Calculated properties

r2SCAN+U, by a search for non-collinear orders predicts that CsFeO2 [P2_1/c, no. 14] has a total magnetic moment allowing for noncollinear order of 0.00 μB per formula unit.